DFT results

| crystal | symmetry | system | functional | remark | result |
|---|---|---|---|---|---|
| Cs2AgCaBr5 | Cmc21 | - | r²SCAN+rVV10 shifted to the HSE06 gap | - | direct optical absorption onset E_onset at 1 μm⁻¹ 4.25 eV; calculated absorption threshold measured from the band-gap energy 0.07 eV; direct optical absorption onset E_onset at 10 μm⁻¹ 6.19 eV; direct absorption coefficient at 589 nm 0.00 per μm; theoretical maximum power conversion efficiency of a 0.5 μm thick solar cell from direct absorption 0.0 % |
| MgCdZnS3 | R3m | - | r2SCAN | - | me* 0.21 mₑ |
| Hg2GeSiP4 | I-4 | - | HSE06 + spin-orbit coupling | - | a-axis Seebeck coefficient αa (undoped, T = 900 K) -464 μV K⁻¹; undoped c-axis Seebeck coefficient at 900 K -356 μV K⁻¹ |
| Co3Cu2Ge | Cmmm | - | PBEsol | - | ΔHf 0.0 eV atom⁻¹ |
| HfZrCoIr | F-43m | - | r2SCAN | - | reflectivity at 450 nm 44 %; reflectivity at 550 nm 44 %; reflectivity at 633 nm 43 %; reflectivity at 650 nm 43 % |
| CsYMnS3 | Cmcm | - | r²SCAN+rVV10 | - | me* along c 1.6 mₑ; electron effective mass me* along the a direction 2.0 mₑ; me*[010] 18 mₑ |
| Y2FeO5 | Pnma | at 300 K | r²SCAN+U | - | phonon thermal conductivity (κph) 5.6 W/m·K; κL (isotopically pure) 5.6 W/m·K; lattice thermal conductivity at a grain size of 100 nm 3.5 W/m·K; lattice thermal diffusivity αL 2.3 mm²/s; volumetric heat capacity at constant volume 2.49 MJ/(m³ K); anharmonic phonon line width in % of frequency (heat-capacity-weighted average) 2.3 |
| PtInGa | Pnma | - | r2SCAN | - | Ga 4s orbital occupancy per atom 1.2; mean energy of the filled gallium 4s states measured from the Fermi level -6.53 eV; Ga 4p orbital occupancy per atom 2.0; mean energy of the filled gallium 4p states measured from the Fermi level -3.73 eV |
| ZrNbV4 | F-43m | -1% uniaxial strain along [111] | r2SCAN | - | volume per atom 16 A^3/atom |
| Ba3Cr2MoO9 | P63/mmc | - | r2SCAN | - | G 86 GPa; Young's modulus 215 GPa |
| C16H8Cl2N6NiO4 | P-1 | - | r²SCAN+rVV10 | - | avg. Bader charge (Ni) 1.19 e; avg. Bader charge (C) 0.54 e; avg. Bader charge (O) -1.18 e; avg. Bader charge (N) -0.98 e; avg. Bader charge (H) 0.25 e; avg. Bader charge (Cl) -0.66 e |
| BaYInO4 | P21/c | at 600 K | r2SCAN | - | third-order force as a percentage of the second-order force for classical thermal displacements 23; percentage share of four-phonon interactions in the scattering of heat-conducting phonons 12; coherence contribution to lattice thermal conductivity in percent 34 |
| Li2MnBr6 | P-31m | - | r²SCAN + spin-orbit coupling | - | orbital moment μL of Mn for spins parallel to the c axis 0.043 μB; orbital magnetic moment of manganese with spins along [1 −1 0] 0.048 μB |
| half-Heusler TiCoAs | F-43m | at 16 GPa | r2SCAN | - | calculated electronic band gap 1.6 eV |
| TaSn2–AlN(10-10) interface | - | - | r²SCAN with HSE06 band edges | this method failed its lab check | Schottky barrier Φn 2.49 eV; Schottky barrier Φp 3.12 eV |
| GdGaO3 | R-3c | 155Gd Mössbauer spectrum | r2SCAN | - | δ(Gd) relative to the SmPd3 source 0.58 mm/s; Mössbauer quadrupole coupling of gadolinium 9.27 mm/s; electric field gradient Vzz at Gd 21.1 ×10²¹ V/m²; Gd quadrupolar asymmetry parameter ηQ 0.00 |
| AgAlTe2(101) with a CsAgO(110) overlayer | - | - | r²SCAN+rVV10 | - | W_sep 0.92 J/m²; minimum atom–atom distance between film and substrate 1.74 Å; interface dipole -3.69 eV |
| Tm(SeO3)Cl | Pnma | - | r²SCAN+rVV10 | - | volume per atom 17 A^3/atom |
| LaCe2Fe3Ge9 | Fmm2 | - | PET-OMat-S (machine-learned potential) | - | volume per atom 19 A^3/atom |
| SrGdAgS3 | C2/m | - | r2SCAN | - | electric field gradient Vzz at Ag -6.51 ×10²¹ V/m²; Ag quadrupolar asymmetry parameter ηQ 0.06; electric field gradient Vzz at Sr 2.55 ×10²¹ V/m²; Sr quadrupolar asymmetry parameter ηQ 0.13; modulus of the strontium nuclear quadrupole coupling e²Qq/h 18.8 MHz; highest Sr NQR frequency 3.13 MHz |
| VMnRuAl | F-43m | - | r2SCAN | metallic, and in good metals electrons carry most of the heat | bulk-to-shear modulus ratio 1.51; longitudinal wave velocity 6.35 km/s; vt 3.76 km/s; Debye velocity 4.17 km/s; characteristic Debye temperature Θ 529 K; amorphous limit of the lattice thermal conductivity 1.4 W/m·K |
| DyPt4In4 | P63/mmc | - | r2SCAN | - | electron–phonon coupling constant λ 0.32; proportion of the total e-ph coupling strength λ carried by the three lowest-lying branches 10 %; Tc (superconducting, no 4f moments) 0.00 K; SC transition temperature including gap anisotropy in the absence of 4f moments 0.00 K; phonon-enhanced Sommerfeld coefficient 10 mJ/(K² mol of formula units); DOS at EF summed over both spin channels 0.37 per eV per atom |
| Ca3LaTi4O12 | Pm | - | HSE06 | - | calculated band gap in one spin channel 4.43 eV |
| YCo3GeB | P6/mmm | - | r²SCAN + spin-orbit coupling | - | orbital moment μL of Co for spins parallel to the c axis 0.005 μB |
| Zr6Rh5Pd | Immm | - | r2SCAN | - | imaginary part of the dielectric constant due to interband transitions at 0.5 eV 108; imaginary part of the dielectric constant due to interband transitions at 0.75 eV 38; imaginary part of the dielectric constant due to interband transitions at 1 eV 27; imaginary part of the dielectric constant due to interband transitions at 1.25 eV 21; imaginary part of the dielectric constant due to interband transitions at 1.5 eV 14; imaginary part of the dielectric constant due to interband transitions at 2 eV 8.3 |
| Ga3BP4 | Amm2 | - | WC | - | mh* (harmonic average over directions) 0.228 mₑ |
| K3NpSe4 | P2/c | - | r²SCAN+rVV10 | - | energy above the hull (EAH) 55 meV/atom; cohesive energy Ec 3.76 eV atom⁻¹; density 4.43 g/cm³; energy of formation including the spin-orbit interaction -1.458 eV atom⁻¹ |
| LaNiAlN | P4/nmm | - | r2SCAN | - | modulus of the nickel nuclear quadrupole coupling e²Qq/h 1.39 MHz; highest Ni NQR frequency 0.693 MHz; electric field gradient Vzz at Al -3.21 ×10²¹ V/m²; Al quadrupolar asymmetry parameter ηQ 0.00; modulus of the aluminum nuclear quadrupole coupling e²Qq/h 11.4 MHz; highest Al NQR frequency 3.41 MHz |
| Bi12SnO20 | I23 | - | r2SCAN | - | max. longitudinal piezo coefficient e 1.12 C m⁻²; maximum longitudinal piezoelectric coefficient d33* 21.3 pC/N; maximum shear piezoelectric response d_shear 37.0 pC/N; unsigned hydrostatic piezo coefficient dh 0.0 pC/N; max. longitudinal piezo voltage constant g 55.5 mV m/N; highest thickness coupling coefficient k_t² 3.6 % |
| CaY2P | R-3m | - | r²SCAN+rVV10 | - | wavelength of the dip in R(λ) 440 nm; R_min at the reflectivity dip 24 % |
| Na2ZnSiTe4 | I-42m | - | perturbation theory (r²SCAN) | - | high-frequency dielectric constant used as input to AMSET 7.7 |
| Ag8CuIn3 | P3m1 | point defect Ag_{Cu}×, 48-atom cell, from the pure elements | PET-OMat-S (machine-learned potential) | - | formation energy -0.3 eV |